Simulation summary

compound	symmetry	method	specific heat at 300 K [J/(g K)]
CuFeCr4S8	F-43m	r²SCAN	0.534
BiCuO3	Pnma	r²SCAN	0.304
Mg2SnSiN4	I-42m	r²SCAN	0.534
columbite magnesium niobate	-	r²SCAN	0.547
cupric oxide (CuO)	P4_2/mmc	r²SCAN	0.500
vanadium monosulfide (VS)	Cmcm	r²SCAN	0.539